Simulation summary

Compound	Space group	Case	Theory	Remark	Result
molybdenum iron boride (Mo3FeB3)	Cmcm	-	r²SCAN	-	d(log moment)/d(log volume) 2.89; bulk modulus (K) 299 GPa
intermetallic Sr2Rh3IrGa4	P-4m2	-	r²SCAN	-	imaginary part of the dielectric constant due to interband transitions at 0.5 eV 68; imaginary part of the dielectric constant due to interband transitions at 0.75 eV 46; imaginary part of the dielectric constant due to interband transitions at 1 eV 33; imaginary part of the dielectric constant due to interband transitions at 1.25 eV 32; imaginary part of the dielectric constant due to interband transitions at 1.5 eV 28; imaginary part of the dielectric constant due to interband transitions at 2 eV 18
intermetallic K4MgCdSn2	P-6m2	-	r²SCAN	-	imaginary part of the dielectric constant due to interband transitions at 3 eV 9.1; imaginary part of the dielectric constant due to interband transitions at 5 eV 2.5
W2Mo3Se10	-	Te substituting for Se (site 2 of 5) in a sheet, 1 in 20	HSE	doubtful	conduction band minimum below the vacuum level 3.56 eV
Zr6Sb2P	P-62m	-	r²SCAN	-	shear modulus μ 55.1 GPa; Young's modulus (Y) 144 GPa; negative ratio of transverse to axial strain 0.31; density ρ 7.12 g cm⁻³; bulk modulus (K) 126 GPa; elastic anisotropy index Aᵁ 0.32
Cd5(BO3)3Cl	Cm	-	r²SCAN	-	peak center of the strongest Raman line 54 cm⁻¹; % of total integrated Raman intensity in the dominant peak 10; scattering efficiency of the strongest Raman line 22 ×10⁻⁹ per cm per sr; total Raman scattering efficiency S 220 ×10⁻⁹ per cm per sr; average ion-clamped dielectric constant 3.58
interface between Co(0001) and Li-ended LiAlO2(101) (γ-LiAlO2 structure)	-	-	r2SCAN+rVV10 with HSE06 band edges	-	Ec − EF at the interface 2.07 eV
francium lutetium indium iodide (Fr2LuInI6)	Fm-3m	-	r2SCAN+rVV10 shifted to the HSE06 gap	-	direct absorption edge (α = 10 μm⁻¹) 4.01 eV; direct absorption coefficient at 589 nm 0.00 per μm; limiting efficiency of a 0.5-micrometre-thick solar cell based on the direct absorption spectrum 3.7 %
rubidium barium protactinium sulfide (Rb2BaPaS4)	P2/m	-	HSE	-	theoretical min. direct gap 2.11 eV
Tm6BiO12	R-3	-	Meep, on r2SCAN	-	365 nm extinction ratio as a wire-grid polarizer 2.8 dB; optical transmission through the wire-grid polarizer (WGP) at 365 nm 87 %
ZnBeSi2N4	I-4	Be vacancy	r2SCAN with HSE06 band edges	-	photoluminescence linewidth at 300 K for recombination of a conduction-band electron with the defect in charge state -1 0.60 eV
rutile GeO2	P42/mnm	vacancy of Ge next to interstitial H	r²SCAN	the host may rearrange around v_Ge–H_i(0); v_Ge–H_i can rearrange into a lower defect; the host may rearrange around v_Ge(-1); v_Ge can rearrange into a lower defect	binding energy Eb (energy released on pairing) for V(Ge)′ + H(i)^{•} -> (V(Ge)–H(i))^{×} 2.34 eV
half-Heusler HfPdSn	F-43m	-	r²SCAN	-	occupation n_5p per Sn atom 3.1; Sn 5p-band center vs. VBM (occupied states) -2.73 eV
ZnVO3	Cmcm	-	r2SCAN+U	-	dω/dP of the highest-frequency phonon 6.9 cm-1/GPa; Grueneisen coefficient of the highest-lying vibrational mode 0.93; minimum phonon Gruneisen parameter with a low-frequency cutoff of 50 cm-1 -8.8; bulk modulus (K) 133 GPa
InTi4N3	P63/mmc	-	r²SCAN	-	enthalpy of formation -1.59 eV/atom
lead chromium sulfide (PbCr3S5)	C2/m	-	r²SCAN	-	total spin magnetization with SOC 0.11 μB per formula unit